* (100) anatase-type ZrO2 surface in I41/amd, 6.0-Å-thick slab: PBE surface energy 0.89 J/m² [measured: ZrO2 (monoclinic, P21/c): mean surface energy 3.4 J/m² (surface enthalpy, anhydrous surface, averaged over facets, calorimetry on nanoparticles)]
* Pa2O5 in C2/c, (110) surface: PBE surface energy 0.68 J/m²
* (11-20) CuPt-ordered InAs0.5Sb0.5 surface, 6.7-Å-thick slab: PBEsol surface energy 0.49 J/m²
* (001) orthorhombic TlBaOBr surface in Pmmn: rev-vdW-DF2 surface energy 0.18 J/m²
* (110) B2 FeRh surface, 8.4-Å-thick slab: PBEsol surface energy 2.21 J/m²
* (110) monoclinic LiAsSe2 surface in C2/m, 21.6-Å-thick slab: PBE+D3 (remark: doubtful: it includes the strain energy of another functional's geometry) surface energy 0.26 J/m²
* La3Mg3Ni2Au in P-62m, (20-21) surface, no spin: r2SCAN surface energy 0.94 J/m²
* (001) rock salt HfC surface in Fm-3m, 16.1-Å-thick slab: PET-OMAD-S (machine-learned potential) surface energy 1.91 J/m² [measured: HfC (phase not stated): mean surface energy 2.13 J/m² (1723 K, multiphase equilibrium)]
* LaIrSi2 in Cmcm, (001) surface: r2SCAN surface energy 1.33 J/m²
* UB2 in P6/mmm, (10-10) surface: PBE surface energy 3.04 J/m²
* (211) CsCl-type YRh surface: PBE surface energy 1.37 J/m²
* (110) tetragonal CoCuAl2 surface in P4/mmm, 8.2-Å-thick slab: PBE surface energy 1.55 J/m²